Within r²SCAN+SOC, a W dopant on a Mo site in C₄MoNTi₄ in R3̄m (site fraction 1/4) (remark: doubtful: it includes the strain energy of another functional's geometry) is found to have an energy of substitution of 0.1 eV.
As substituting for Se in CuGePSe in R3m (1 in 13) was studied in HSE06 hybrid DFT (remark: doubtful: it includes the strain energy of another functional's geometry), where its energy of substitution equals 1.4 eV.